BeO(10-10) contacted by NbGe2(10-11) | r²SCAN+rVV10 with HSE06 band edges (remark: this method failed a lab check: a barrier's change between two metals on one substrate) | electron barrier 5.04 eV | hole barrier 4.56 eV
Si(110) contacted by Sc5Si3, with N segregation | r²SCAN with HSE06 band edges (remark: this method failed its lab check) | electron barrier 0.33 eV | hole barrier 0.79 eV
BeO(10-10) contacted by tetragonal YSi2(001) | r²SCAN+rVV10 with HSE06 band edges (remark: this method failed a lab check: a barrier's change between two metals on one substrate) | electron barrier 4.84 eV | hole barrier 4.76 eV
RbHgF3(110) contacted by LaMg2(110) | r²SCAN+rVV10 with HSE06 band edges (remark: this method failed a lab check: a barrier's change between two metals on one substrate) | electron barrier 0.00380 eV | hole barrier 2.22 eV
YRh2 on Ga2AsP(001) | r²SCAN with HSE06 band edges (remark: this method failed its lab check) | electron barrier 0.78 eV | hole barrier 1.03 eV
GaN(000-1) contacted by Pt2Si | r²SCAN with HSE06 band edges (remark: this method failed its lab check) | electron barrier 1.02 eV | hole barrier 2.13 eV
t-HfO2(101) contacted by Os(0001) | r²SCAN+rVV10 with HSE06 band edges (remark: this method failed a lab check: a barrier's change between two metals on one substrate) | electron barrier 2.73 eV | hole barrier 3.58 eV
a-HfO2/Ge gate stack | r²SCAN with hybrid band edges (remark: a learned potential made the glass; this method failed its lab check) | electron barrier 2.696 eV | hole barrier 2.919 eV; vs observed: the interface of Ge with HfO2: conduction band offset 2 eV (HfO2's edge is the higher, MOCVD film, internal photoemission), valence band offset 3 eV (Ge's edge is the higher, MOCVD film, internal photoemission)